Calculated properties

Crystal; Symmetry; Method; Number of electrons in occupied 5p states per Cs atom; Occupied Cs 5p band center relative to the valence band maximum [eV]; Number of electrons in occupied 4d states per Cd atom; Occupied Cd 4d band center relative to the valence band maximum [eV]; Number of electrons in occupied 3p states per Cl atom; Occupied Cl 3p band center relative to the valence band maximum [eV]
Cs3Cd2Cl4F3; Imm2; r2SCAN+rVV10; 6.0; -5.72; 10; -5.89; 5.7; -0.95